monoclinic ScGe₂SbSeS₄ [Cm, #8] | HSE06 hybrid DFT | mean interatomic distance between selenium and its 4 nearest neighbouring atoms 2.764 Å | mean interatomic distance between sulfur and its 4 nearest neighbouring atoms 2.669 Å